orthorhombic Zn₂CuCs₂Se₄ (space group No. 72); r²SCAN+rVV10; cell volume (Z = 4) 992.9 Å³
ScCoAs (space group P21/m); DFT-r2SCAN; cell volume (18 atoms) 271.3 Å³
CsCl-type InRh; LAK; volume of the unit cell 34.78 Å³; number of atoms in the cell 2; volume per atom 17.39 Å³
orthorhombic HgCu₂SiS₂Te₂ (space group No. 42); DFT-PBEsol; unit cell volume 736.4 Å³; number of atoms in the cell 32; volume per atom 23.01 Å³
rhombohedral PdNa₂I₆ (space group No. 148); optB88-vdW; volume of the unit cell (hexagonal axes) 937.5 Å³; number of formula units Z 3; volume per atom 34.72 Å³
triclinic Hg₅CdS₂Se₄ (space group No. 1); Stillinger-Weber (force field); cell volume V 324.4 Å³; number of atoms in the cell 12
cubic MoKCs₂I₆ (space group No. 225); MACE-MPA-0 (machine-learned potential); volume of the unit cell (Z = 4) 1904 Å³; volume per atom 47.60 Å³
tetragonal AlSnFe (space group No. 107); DFT (LDA); volume of the conventional unit cell 88.91 Å³; number of formula units Z 2; volume per atom 14.82 Å³
CsCl-type iron monosilicide; DFT-r2SCAN; unit cell volume 20.24 Å³; number of atoms in the cell 2
CsNaBr2 (space group P4/nmm); DFT-PBEsol; volume of the conventional unit cell 300.4 Å³; number of atoms in the cell 8; volume per atom 37.54 Å³
tetragonal RuYLa₂Ca (space group No. 123); TM; volume of the unit cell (Z = 1) 170.8 Å³; volume per atom 34.16 Å³
Ce2NAs (space group P3m1); SevenNet-l3i5 (machine-learned potential); volume of the conventional unit cell 99.76 Å³; number of formula units Z 1
ErSc3O6 (space group Ibca); DFT-r2SCAN; unit-cell volume (80 atoms) 998.4 Å³
In3GaPAs3 (space group Pmm2); LAK; unit cell volume 220.5 Å³; number of atoms in the cell 8; volume per atom 27.56 Å³
tetragonal Mg₂SSe (space group No. 122); PET-OMAD-S (machine-learned potential); volume of the conventional unit cell 388.3 Å³; number of formula units Z 4
trigonal Cd₂CaSb₂ (space group No. 164); PET-OMAD-S (machine-learned potential); unit cell volume (Z = 1) 139.1 Å³
monoclinic Al₂Cd₃ZnBa₂Si₂ (space group No. 5); PET-OMAD-S (machine-learned potential); unit-cell volume (20 atoms) 459.7 Å³; volume per atom 22.98 Å³
tetragonal MoGeSi (space group No. 123); DFT-r2SCAN; unit cell volume (6 atoms) 85.14 Å³
trigonal Ni₂CoTiSb₄ (space group No. 156); r²SCAN+rVV10; conventional cell volume (Z = 10) 1473 Å³
K4Mn3FeTe8 (space group C2); DFT-r2SCAN; unit cell volume 1065 Å³; number of atoms in the cell 32
A-type lutetium oxide (space group No. 164); DFT-r2SCAN; unit cell volume (Z = 1) 63.95 Å³
orthorhombic NbHfO₄ (space group No. 59); DFT-PBE; cell volume (Z = 2) 133.4 Å³
cubic NiFe₃ (space group No. 225); WC; unit cell volume (Z = 4) 180.1 Å³
tetragonal WAu₂S₄ (space group No. 121); rVV10; volume of the unit cell (Z = 2) 338.1 Å³
LaZn2Ga2 (space group P4/nmm); DFT-r2SCAN; cell volume V 194.8 Å³; number of formula units Z 2
rhombohedral Al₄As₃Sb (space group No. 160); DFT-PBEsol; cell volume (hexagonal axes) 584.3 Å³; number of formula units Z 3
ScIBr (space group P63mc); r²SCAN+rVV10; unit cell volume (6 atoms) 176.3 Å³
Pd2Al (space group I4/mcm); DFT-HSE06; volume of the conventional unit cell 177.5 Å³; number of atoms in the cell 12
orthorhombic Nb₂S₅ (space group No. 43); DFT-PBEsol (remark: doubtful); cell volume V (56 atoms) 1561 Å³
tetragonal Zn₄W₂Ti₅Sc (space group No. 139); PET-OMat-S (machine-learned potential); unit cell volume 394.8 Å³; number of atoms in the cell 24; volume per atom 16.45 Å³
GeSi7C2 (space group R3m); SG4; conventional cell volume (hexagonal axes) 479.3 Å³; number of formula units Z 3
Na2Fe2OSe2 (space group I4/mmm); DFT-r2SCAN; conventional cell volume 244.0 Å³; number of formula units Z 2